First-principles data

* tetragonal lithium cadmium vanadate (space group I-4): TASK calculated excess of the least direct gap over the band gap in TASK 0.46 eV
* MgZrN2 (space group R-3m): TASK calculated excess of the least direct gap over the band gap in TASK 1.06 eV